{"compound": "orthorhombic Zn₂Au₃Ba₃", "space_group": "Cmcm", "method": "DFT-r2SCAN", "interband imaginary permittivity ε″ at 3 eV": 4.6, "interband imaginary permittivity ε″ at 5 eV": 5.2}